Calculated properties

Formula, Space group, Method, Remark, Result
NiH2F6, #15, r2SCAN+U, -, volume of the unit cell 379.1 Å³; number of formula units Z 4; volume per atom 10.53 Å³
Pb2Sc2Se5, #164, rev-vdW-DF2, -, unit cell volume (Z = 1) 237.9 Å³
GeSc2SeTe3, Imm2, DFT-PBE, -, unit-cell volume 393.7 Å³; number of atoms in the cell 14
Ba2Bi2O2S3, #12, MACE-MPA-0 (machine-learned potential), -, conventional cell volume (Z = 2) 464.6 Å³
NaCrSe2, R-3m, DFT-PBEsol, -, "unit-cell volume (hexagonal axes, Z = 3) 242.4 Å³"
Mg6NPSb2, #225, DFT-PBEsol, -, volume of the conventional unit cell (Z = 4) 767.9 Å³; volume per atom 19.20 Å³
Cs3Eu2Cl9, #164, r2SCAN+rVV10, -, cell volume V 454.9 Å³; number of atoms in the cell 14
D019 LaAl3, -, PET-OMat-S (machine-learned potential), -, cell volume V 178.0 Å³; number of formula units Z 2
AlSnO2N, #9, DFT-PBE, -, unit cell volume (20 atoms) 216.6 Å³
TaMo2Si2C5, #156, DFT-r2SCAN, -, cell volume (Z = 1) 120.0 Å³; volume per atom 12.00 Å³
AlB5As6, #38, GFN1-xTB (tight binding), -, conventional cell volume (Z = 2) 418.3 Å³
CaSn5Se6, #12, r2SCAN+rVV10, -, volume of the unit cell (Z = 2) 645.8 Å³
HfMoN2, #174, DFT-PBEsol, -, volume of the unit cell (Z = 3) 136.6 Å³; volume per atom 11.38 Å³
CsAgTe, #187, r2SCANh, -, conventional cell volume (3 atoms) 113.2 Å³; volume per atom 37.74 Å³
MnP-type PtGe, #62, DFT-PBEsol, -, unit cell volume (8 atoms) 129.3 Å³
Ta4VC5, #166, DFT-PBEsol, -, volume of the unit cell (hexagonal axes) 316.6 Å³; number of atoms in the cell 30
HfZrSi, #46, DFT-PBEsol, -, unit cell volume (12 atoms) 222.2 Å³
SrTa2Pt2, #139, DFT-PBEsol, -, conventional cell volume 216.0 Å³; number of formula units Z 2
BiTaO4, #15, r2SCANh, -, volume of the conventional unit cell (24 atoms) 314.4 Å³; volume per atom 13.10 Å³
Ti2O3, #15, r2SCAN+U+rVV10, -, cell volume V 212.4 Å³; number of formula units Z 4
YC, Cmc21, r2SCAN+rVV10, -, unit cell volume 402.2 Å³; number of atoms in the cell 24
Fe2Ga2Ge3, #129, DFT-r2SCAN, -, unit-cell volume 227.1 Å³; number of atoms in the cell 14
cubic HfO2, Fm-3m, SevenNet-0 (machine-learned potential), -, cell volume V (Z = 4) 130.7 Å³
Li14P2N6O3, #147, DFT-r2SCAN, -, volume of the conventional unit cell 217.6 Å³; number of atoms in the cell 25
ordered PtS0.5Se0.5Te, #8, rVV10, -, volume of the unit cell (12 atoms) 276.7 Å³; volume per atom 23.06 Å³
BiCuS, #62, r2SCAN+rVV10, -, cell volume (12 atoms) 280.7 Å³
Ca3In3CdPb, #166, MACE-MPA-0 (machine-learned potential), -, "unit cell volume (hexagonal axes, 24 atoms) 698.4 Å³; volume per atom 29.10 Å³"
LaAuBi2, #129, DFT-PBE, -, cell volume V (8 atoms) 227.6 Å³; volume per atom 28.45 Å³
SiGe, #156, WC, -, volume of the conventional unit cell 171.2 Å³; number of formula units Z 4
CrTiNbN3, #107, DFT (LDA), not the ground state, unit cell volume (Z = 2) 111.6 Å³
In3TiSn2O6, #12, DFT-HSE06, -, volume of the unit cell (Z = 2) 364.3 Å³
RhPb2, #225, DFT (LDA), -, unit cell volume 281.3 Å³; number of atoms in the cell 12